We ran r²SCAN+rVV10 on C11H19NO8 [P21, monoclinic] and found that its average net Bader charge per C atom is 0.64 e, its average net Bader charge per H atom is 0.20 e, its average net Bader charge per O atom is -1.22 e and its average net Bader charge per N atom is -1.04 e.
We ran WC on AlGa2ScO6 [R-3, rhombohedral] and found that its direction-averaged hole mass mh (harmonic mean) is 2.352 m₀.
When Sn7Ir5 [I4mm, tetragonal] (600 K) is calculated with DFT-r2SCAN (remark: metallic, and in good metals electrons carry most of the heat; by r2SCAN, their part is 12 W/(m K) at 300 K; the lattice part leaves out scattering by electrons, so may be too high), the phononic part of the thermal conductivity for heat flow along the crystallographic a axis is 1.4 W m⁻¹ K⁻¹, the b-axis lattice thermal conductivity is 1.4 W m⁻¹ K⁻¹ and the lattice thermal conductivity κl in the c direction is 1.3 W m⁻¹ K⁻¹.
When Ir3Mg [Cmmm, orthorhombic] is calculated with DFT-r2SCAN, the optical reflectivity R at 450 nm is 68 %, the optical reflectivity R at 550 nm is 71 %, the optical reflectivity R at 633 nm is 74 % and the optical reflectivity R at 650 nm is 74 %.
When Sn5Co3Y2 [Cmc21, orthorhombic] is calculated with DFT-r2SCAN, the D(EF) is 0.55 per eV per atom.
We ran r²SCAN with HSE06 band edges on Cu vacancy in Cu2In2TeS3 [C2] and found that its (0/−) CTL above the VBM is 0.04 eV and its (0/−) CTL below the CBM is 1.00 eV.
When the 121Sb Mössbauer spectrum of Au3Sn2Sb [C2/c] is calculated with DFT-r2SCAN, the antimony isomer shift referenced to InSb is -2.26 mm/s, the signed quadrupole coupling constant (QCC) of Sb is 7.23 mm/s, the Vzz(Sb) is -16.5 ×10²¹ V/m² and the ηQ(Sb) is 0.77.
We ran r²SCAN+U+rVV10 on CrYKCl6 [C2/c, monoclinic] and found that its ΘCW is 1.0 K.
We ran DFT-r2SCAN on Co3Fe [P-1, triclinic] and found that its C11 is 347 GPa, its C12 is 134 GPa, its C13 is 123 GPa, its C22 is 330 GPa, its C23 is 140 GPa and its C33 is 339 GPa.
We ran DFT-r2SCAN on Rb3BO3 [P21/c, monoclinic] and found that its electron m* at 12° relative to the a axis is 0.46 m₀ and its electron mass transverse to that direction is 0.49 m₀.
We ran HSE06 with spin–orbit coupling on n-type carriers in MgBaAsF [P4/nmm, tetragonal] and found that its thermopower at 600 K for a doping level of 1e+18 cm⁻³ is -493 μV/K, its thermopower at 600 K for a doping level of 1e+19 cm⁻³ is -298 μV/K and its thermopower at 600 K for a doping level of 1e+20 cm⁻³ is -129 μV/K.
When LaSO [I4/mmm] is calculated with PBEsol0, the theoretical lowest direct bandgap is 3.643 eV.
We ran r²SCAN with spin–orbit coupling on BiAgBaTe3 [P21/m, monoclinic] (remark: The undoped crystal's own electrons and holes change the coefficient by 10 μV/K or more up to 10¹⁸ per cm³ at 300 K, up to 10¹⁹ at 600 K and up to 10²⁰ at 900 K, and the second set's often at heavier doping and lower temperature too. Those values, of which some even have their sign reversed, hang on the gap, and on giving electrons and holes the same relaxation time. r2SCAN usually makes a gap too narrow. HSE06 gives these bands a gap of 0.54 eV) and found that its intrinsic charge-carrier density (ni, 300 K) is 1.1e+17 per cm³, its intrinsic charge-carrier density (ni, 600 K) is 5e+18 per cm³ and its intrinsic charge-carrier density (ni, 900 K) is 2.2e+19 per cm³.
We ran DFT-r2SCAN on ScTiO [P4/nmm] and found that its theoretical Eg is 0.00 eV.
We ran DFT-r2SCAN on FeLuNO [P4/mmm, tetragonal] and found that its net magnetization is 1.00 μB per atom.
When C18H28N2O2 [P-1] is calculated with r²SCAN+rVV10, the electron m* at 3° relative to the a axis is 1.2 m₀, the electron effective mass at 12° from the c axis is 5.4 m₀ and the me* at 4° from the (010) plane normal is 24 m₀.